Within DFT (r2SCAN), SnAu4Pd in C2/m is found to have an absorption of a small sphere in water (400 to 700 nm) of 20 μm²/μm³ and an absorption of a small sphere in water (700 to 1350 nm) of 3.8 μm²/μm³. Within DFT (r2SCAN), Mn2Ta3Ti in P4/mmm is found to have an absorption of a small sphere in water (400 to 700 nm) of 9.7 μm²/μm³ and an absorption of a small sphere in water (700 to 1350 nm) of 3.5 μm²/μm³.